| formula | space group | theory | result |
|---|---|---|---|
| Ir$_{2}$GeSi | #225 | PBEsol | unit cell volume 220.6 Å³; number of formula units Z 4 |
| Hf$_{2}$SnC MAX phase | #194 | vdW-DF2 | unit cell volume 149.0 Å³; number of atoms in the cell 8 |
| Ti$_{7}$Ni$_{6}$ | #166 | SevenNet-l3i5 (machine-learned potential) | unit cell volume (hexagonal axes, 39 atoms) 530.7 Å³ |
| CdPb$_{4}$SSe$_{4}$ | #87 | PET-MAD-S 1.6 (machine-learned potential) | unit cell volume (Z = 2) 554.9 Å³ |
| ordered Mg$_{0.5}$Zn$_{1.5}$TiO$_{4}$ | #15 | PBE0 | unit cell volume (56 atoms) 600.3 Å³ |
| MgGeTeO6 | P-31c | r2SCAN | unit cell volume (18 atoms) 194.6 Å³; volume per atom 10.81 Å³ |
| BaAgSn$_{3}$ | #107 | AM05 | unit cell volume (10 atoms) 280.8 Å³ |
| SmScO$_{3}$ | #62 | PBE0 | unit cell volume (Z = 4) 252.8 Å³ |